First-principles data

YLaS<sub>2</sub> (R3m) by DFT (r2SCAN) -> optical absorption per unit volume of a small spherical particle in water between 400 and 700 nm 37 μm²/μm³, optical absorption per unit volume of a small spherical particle in water between 700 and 1350 nm 6.4 μm²/μm³